Calculated properties

According to r2SCAN+rVV10, cubic K₂PdCl₆(110) covered by tetragonal CuAlSe₂(110) has an ideal work of separation of 0.59 J/m2, a d_min (film–substrate) of 2.14 Å and a dipole potential step across the interface of -1.07 eV. According to r2SCAN+rVV10, cubic ZrMo₂(111) covered by β-Ta₂N(0001) has an ideal work of separation of 6.63 J/m2, a d_min (film–substrate) of 2.72 Å and a work function difference (Ta₂N minus ZrMo₂) of 0.154 eV. According to r2SCAN+rVV10, tetragonal InGaP₂(100) [zincblende (110)] covered by orthorhombic MgB₇(010) has an ideal work of separation of 2.83 J/m2, a d_min (film–substrate) of 2.01 Å and a dipole potential step across the interface of -0.77 eV. At the r2SCAN+rVV10 level, tetragonal InGaAs₂(100) [zincblende (110)] covered by orthorhombic Sr₂Nb₂O₇(010) shows an ideal work of separation of 0.80 J/m2, a d_min (film–substrate) of 2.32 Å and a dipole potential step across the interface of -1.44 eV. According to r2SCAN+rVV10, Pnma YCuS2(101) on Immm RbO(011) has an ideal work of separation of 0.29 J/m2, a d_min (film–substrate) of 3.20 Å and a dipole potential step across the interface of 2.03 eV. At the r2SCAN+rVV10 level, tetragonal Ba₄Sb₂O(101) covered by orthorhombic W₂C(010) (remark: this method failed a lab check: work of separation) shows an ideal work of separation of 1.75 J/m2. According to r2SCAN+rVV10, Fm-3m KF(100) on P21/c La2Si2O7(011) has an ideal work of separation of 0.687 J/m2, a d_min (film–substrate) of 2.41 Å and a dipole potential step across the interface of -0.233 eV. According to r2SCAN+rVV10, R-3m Ba3As2O8(01-12) on F-43m GaAs(110) has an ideal work of separation of 0.835 J/m2, a d_min (film–substrate) of 2.04 Å and a dipole potential step across the interface of -2.15 eV. According to r2SCAN+rVV10, cubic BeSe(110) covered by rhombohedral GeTe(112̄0) has an ideal work of separation of 0.21 J/m2, a d_min (film–substrate) of 3.52 Å and a dipole potential step across the interface of 0.03 eV. According to r2SCAN+rVV10, zircon-type CaCrO₄(110) covered by monoclinic Co₂Al₉(011) (remark: this method failed a lab check: work of separation) has an ideal work of separation of 1.87 J/m2. At the r2SCAN+rVV10 level, R-3m Sb2Te3(0001) on P21/m V2O5(001) shows an ideal work of separation of 0.40 J/m2, a d_min (film–substrate) of 2.96 Å and a dipole potential step across the interface of -2.72 eV. At the r2SCAN+rVV10 level, Im-3m Fe(110) on 6H SiC(0001)B (remark: this method failed a lab check: work of separation) shows an ideal work of separation of 4.22 J/m2.